First-principles data

| crystal | space group | case | functional | remark | scalar surface stress ½ Tr f (positive if tensile) [N/m] |
|---|---|---|---|---|---|
| BaCr(PO4)2 | C2/m | (100) surface, ending in O over O | DFT (r2SCAN) | - | 2.2 |
| Ba₃CaRuO₆ | #167 | (112̄0) surface plane, terminated by 2 Ba, with 2 O beneath | DFT (r2SCAN) | The ionisation energy lies outside the usual range, so it may be wrong | 0.8 |